We ran Boltzmann equation in the hybrid HSE06, with Sr's mass set to 226 on Sr2Cu3O5 (Cmmm) (temperature: 300, mass of: Sr, mass: 226.0) (remark: without scattering by spins) and found that its lattice thermal conductivity along the b axis at 300 K from the Boltzmann transport equation in HSE06 with the atomic mass of one element changed is 4.96 W m-1 K-1 and its κph parallel to c at 300 K from the Peierls–Boltzmann equation at the HSE06 level, with one element assigned a different mass is 3.89 W m-1 K-1.